Ca4Si3O9(OH)2 (space group Ama2) by r2SCAN => energy separation between the two highest valence bands 0.00 eV
C₁₀H₇F₃N₂O₂S (space group P1̄, No. 2) by r2SCAN+rVV10 => energy separation between the two highest valence bands 0.06 eV
C₁₇H₂₀Br₂O (space group P2₁, No. 4) by r2SCAN+rVV10 => energy separation between the two highest valence bands 0.60 eV
KPbInF₆ (space group Imma, No. 74) by r2SCAN => energy separation between the two highest valence bands 0.45 eV
YAuSe2 (space group Pc) by r2SCAN => energy separation between the two highest valence bands 0.15 eV
K₂SnCl₂F₄ (space group I4/mmm, No. 139) by r2SCAN => energy separation between the two highest valence bands 0.00 eV
Mg2SnO4 (space group Pbam) by r2SCAN => energy separation between the two highest valence bands 0.15 eV
CsS2O4 (space group P21/c) by r2SCAN => energy separation between the two highest valence bands 0.00 eV
CsCdGaBr₄ (space group P2₁/m, No. 11) by r2SCAN+rVV10 => energy separation between the two highest valence bands 0.00 eV
SrHf(PO₄)₂ (space group C2/c, No. 15) by r2SCAN => energy separation between the two highest valence bands 0.00 eV
ordered Mg₀.₅Cd₀.₅Se (space group Pmc2₁, No. 26) by r2SCAN+rVV10 => energy separation between the two highest valence bands 0.00 eV
Cs2BaCeSe4 (space group P2/m) by r2SCAN+rVV10 => energy separation between the two highest valence bands 0.13 eV
LiBaYO₃ (space group Cmcm, No. 63) by r2SCAN => energy separation between the two highest valence bands 0.00 eV
HgGeBr₂ (space group R3m, No. 160) by r2SCAN+rVV10 => energy separation between the two highest valence bands 1.15 eV
Ba₂YNbO₆ (space group C2/m, No. 12) by r2SCAN => energy separation between the two highest valence bands 0.01 eV
FrNaHgSe₂ (space group Cmme, No. 67) by r2SCAN+rVV10 => energy separation between the two highest valence bands 0.02 eV
YAg₂ScO₄ (space group P3̄m1, No. 164) by r2SCAN => energy separation between the two highest valence bands 0.00 eV
CaLaGa₃OS₆ (space group P2₁, No. 4) by r2SCAN => energy separation between the two highest valence bands 0.00 eV
Y₃Ag₃ZrTe₈ (space group R3̄m, No. 166) by r2SCAN+rVV10 => energy separation between the two highest valence bands 0.00 eV
C₁₆H₂₄CdN₈O₈ (space group P1̄, No. 2) by r2SCAN+rVV10 => energy separation between the two highest valence bands 0.07 eV
PbZrGeO₅ (space group C2/c, No. 15) by r2SCAN => energy separation between the two highest valence bands 0.70 eV
BaSrAuP (space group F4̄3m, No. 216) by r2SCAN+rVV10 => energy separation between the two highest valence bands 0.78 eV
PbCPH₆Br₃ (space group Pm, No. 6) by r2SCAN+rVV10 => energy separation between the two highest valence bands 1.17 eV
CaNb₂O₆ (space group P3̄1m, No. 162) by r2SCAN => energy separation between the two highest valence bands 0.00 eV
double perovskite NaBa₂IO₆ by r2SCAN => energy separation between the two highest valence bands 0.00 eV
Si₃CCl₈ (space group P1̄, No. 2) by r2SCAN+rVV10 => energy separation between the two highest valence bands 0.00 eV
C2H7N7O (space group P21/c) by r2SCAN+rVV10 => energy separation between the two highest valence bands 0.00 eV
ScWN₃ (space group R3c, No. 161) by r2SCAN => energy separation between the two highest valence bands 0.00 eV
Hf₃N₄ (space group C2/m, No. 12) by r2SCAN => energy separation between the two highest valence bands 0.02 eV
PbWO3(SeO3) (space group P-1) by r2SCAN => energy separation between the two highest valence bands 0.17 eV
Ba₂AlPaO₆ (space group Fm3̄m, No. 225) by r2SCAN => energy separation between the two highest valence bands 0.00 eV
Pb₃Zn₃PoO₆(PO₄)₂ (space group P321, No. 150) by r2SCAN => energy separation between the two highest valence bands 0.00 eV